DFT results

Compound; Space group; Functional; Remark; Result
LiMgCrVO4; #10; r2SCAN+U; -; magnetic moment 0.00 μB/formula unit
BiSc2O3Cl3; P31m; r2SCAN+rVV10; -; magnetic moment 0.00 μB per formula unit
HgZn3Se4; #215; DFT-LDA; -; net moment 0.00 μB/formula unit
Co3(BO3)2; #5; r2SCAN+U; -; net moment 0.00 μB per formula unit
FeSbO4; #109; TPSS; other calculations of this phase find no net moment; magnetic moment 3.00 μB/formula unit
Ba2BeN2; #139; r2SCAN meta-GGA; -; total magnetic moment 0.00 μB per formula unit
HgCN2; P21/c; r2SCAN+rVV10; -; magnetic moment 0.00 μB/formula unit
CsCrCl3; #194; DFT (PBE); other calculations of this phase find no net moment; total magnetic moment 4.0 μB per formula unit
Ti4NiSb2; I4/mcm; r2SCAN meta-GGA; -; net moment 0.00 μB per formula unit
TiMo4Re2Se8; #2; r2SCAN meta-GGA; -; magnetic moment per formula unit 0.00 μB
Co4PtGa5; #123; r2SCAN meta-GGA; -; total magnetic moment 0.00 μB per formula unit
Rh2Sn3; #164; r2SCAN meta-GGA; -; total spin moment 0.00 μB/formula unit
WOs2Rh2; Cmcm; r2SCAN meta-GGA; -; magnetic moment 0.00 μB/formula unit
SnNbS2; P63/mmc; DFT (PBE); -; magnetic moment 0.00 μB/formula unit
LiLu2RuO6; #12; DFT (PBEsol); another spin order may be lower; total magnetic moment 2.97 μB per formula unit
La2Sn2Te; I4/mmm; r2SCAN meta-GGA; -; net magnetic moment 0.00 μB per formula unit
NiFe; Pm-3m; r2SCAN meta-GGA; -; magnetic moment 3.79 μB per formula unit
SrAg2Bi4; P-3m1; r2SCAN meta-GGA; -; magnetic moment per formula unit 0.00 μB
ScW2Ge; #86; r2SCAN meta-GGA; -; total magnetic moment 0.00 μB/formula unit
Rb2PbPuBr8; #10; r2SCAN+U; -; total magnetic moment per formula unit 4.00 μB
rock-salt AgI; -; r2SCAN+rVV10; -; total spin moment per formula unit 0.00 μB
LiSnN; #186; r2SCAN+rVV10; -; net moment per formula unit 0.00 μB
KCoNiAs2; #119; r2SCAN meta-GGA; -; net moment 0.00 μB/formula unit
Mn2NiSi; #216; r2SCAN meta-GGA; -; total spin moment 0.73 μB/formula unit
Mn2Zn5Ga; #55; r2SCAN+rVV10; other calculations of this phase find no net moment; magnetic moment per formula unit 6.06 μB
MgVB4; P6/mmm; DFT (PBEsol); -; net moment 0.00 μB/formula unit
CoMo2S4; #12; r2SCAN meta-GGA; -; net moment 0.00 μB per formula unit
MnPd4Al3; #166; r2SCAN meta-GGA; -; net magnetic moment 4.41 μB/formula unit
La2CeO5; #166; r2SCAN meta-GGA; -; net magnetic moment per formula unit 0.00 μB
Ag4CrFe3O8; C2/m; PBE+U; another spin order may be lower; total spin moment 2.00 μB/formula unit
Ta3Be2; #127; r2SCAN meta-GGA; -; total spin moment 0.00 μB per formula unit
TlZn3O4; #121; r2SCAN meta-GGA; the magnetic order is undecided; total spin moment 0.53 μB/formula unit